crystal & space group & experiment & method & remark & result \\
\hline
monoclinic Y(CH$_3$ON)$_2$(HCO$_2$)$_3$ & C2, No. 5 & - & r2SCAN meta-GGA & - & highest phonon frequency 3561 cm-1; highest longitudinal phonon frequency at gamma 3561 cm-1; mean phonon frequency 991 cm-1; Debye temperature of the mean phonon frequency 1901 K; widest phonon gap 1214 cm-1; zero point energy 184.3 meV/atom \\
rhombohedral WTeO$_6$ & R-3, No. 148 & - & r2SCAN meta-GGA & - & highest phonon frequency 983 cm-1; mean phonon frequency 409 cm-1; Debye temperature of the mean phonon frequency 785 K; widest phonon gap 139 cm-1; zero point energy 76.1 meV/atom; isochoric specific heat at 298 K 0.353 J/(g K) \\
monoclinic silicon pyrophosphate (SiP$_2$O$_7$) & P2$_1$/c, No. 14 & - & r2SCAN meta-GGA & - & highest phonon frequency 1309 cm-1; highest longitudinal phonon frequency at gamma 1309 cm-1; mean phonon frequency 588 cm-1; Debye temperature of the mean phonon frequency 1127 K; widest phonon gap 193 cm-1; zero point energy 109.3 meV/atom \\
high-pressure clinoenstatite (MgSiO3) & C2/c & MgSiO3 (enstatite, Pbca): Debye temperature = 719 K & r2SCAN meta-GGA & - & highest phonon frequency 1147 cm-1; highest longitudinal phonon frequency at gamma 1139 cm-1; mean phonon frequency 500 cm-1; Debye temperature of the mean phonon frequency 960 K; widest phonon gap 82 cm-1; zero point energy 93.0 meV/atom \\
monoclinic Sn$_2$P$_3$O$_{10}$ & P2$_1$/m, No. 11 & - & r2SCAN meta-GGA & has imaginary modes; may be too low, without LO-TO splitting & highest phonon frequency 1176 cm-1 \\
triclinic strontium pyrovanadate (Sr$_2$V$_2$O$_7$) & P-1, No. 2 & - & r2SCAN meta-GGA & - & highest phonon frequency 987 cm-1; highest longitudinal phonon frequency at gamma 987 cm-1; mean phonon frequency 368 cm-1; Debye temperature of the mean phonon frequency 705 K; widest phonon gap 57 cm-1; zero point energy 68.4 meV/atom \\
westerveldite (iron arsenide) & - & - & r2SCAN meta-GGA & may be too low, without LO-TO splitting & highest phonon frequency 321 cm-1 \\
Mg2NiWO6 & R3 & - & r2SCAN+U & - & highest phonon frequency 828 cm-1; highest longitudinal phonon frequency at gamma 827 cm-1; mean phonon frequency 384 cm-1; Debye temperature of the mean phonon frequency 737 K; widest phonon gap 59 cm-1; zero point energy 71.5 meV/atom \\
rhombohedral Zn$_3$InAlO$_6$ & R3m, No. 160 & - & r2SCAN meta-GGA & - & highest phonon frequency 743 cm-1; highest longitudinal phonon frequency at gamma 743 cm-1; mean phonon frequency 358 cm-1; Debye temperature of the mean phonon frequency 688 K; widest phonon gap 0 cm-1; zero point energy 66.7 meV/atom \\
hexagonal La$_7$Ni$_3$ & P6$_3$mc, No. 186 & - & r2SCAN meta-GGA & - & highest phonon frequency 135 cm-1; mean phonon frequency 79 cm-1; Debye temperature of the mean phonon frequency 152 K; widest phonon gap 0 cm-1; zero point energy 14.8 meV/atom; isochoric specific heat at 298 K 0.214 J/(g K) \\
cubic MgS$_2$ & Pa-3, No. 205 & - & r2SCAN meta-GGA & - & highest phonon frequency 499 cm-1; mean phonon frequency 251 cm-1; Debye temperature of the mean phonon frequency 481 K; widest phonon gap 135 cm-1; zero point energy 46.6 meV/atom; isochoric specific heat at 298 K 0.740 J/(g K) \\
beta-Na2S2 & P63/mmc & - & r2SCAN meta-GGA & - & highest phonon frequency 450 cm-1; mean phonon frequency 178 cm-1; Debye temperature of the mean phonon frequency 342 K; widest phonon gap 158 cm-1; zero point energy 33.1 meV/atom; isochoric specific heat at 298 K 0.842 J/(g K) \\
ramsdellite titanium dioxide & - & TiO2 (phase not stated): Debye temperature = 760 K (limit as T approaches 0 K) & r2SCAN meta-GGA & - & highest phonon frequency 864 cm-1; mean phonon frequency 395 cm-1; Debye temperature of the mean phonon frequency 757 K; widest phonon gap 46 cm-1; zero point energy 73.4 meV/atom; isochoric specific heat at 298 K 0.686 J/(g K) \\
tetragonal Ag$_2$BeSnS$_4$ & I-4, No. 82 & - & r2SCAN meta-GGA & - & highest phonon frequency 532 cm-1; highest longitudinal phonon frequency at gamma 532 cm-1; mean phonon frequency 219 cm-1; Debye temperature of the mean phonon frequency 421 K; widest phonon gap 97 cm-1; zero point energy 40.8 meV/atom \\
hexagonal KCuTe & P6$_3$/mmc, No. 194 & - & r2SCAN+rVV10 & - & highest phonon frequency 194 cm-1; highest longitudinal phonon frequency at gamma 194 cm-1; mean phonon frequency 115 cm-1; Debye temperature of the mean phonon frequency 221 K; widest phonon gap 0 cm-1; zero point energy 21.4 meV/atom \\
PbZrO3 & P21/c & - & r2SCAN meta-GGA & - & highest phonon frequency 703 cm-1; mean phonon frequency 286 cm-1; Debye temperature of the mean phonon frequency 549 K; widest phonon gap 0 cm-1; zero point energy 53.2 meV/atom; isochoric specific heat at 298 K 0.298 J/(g K) \\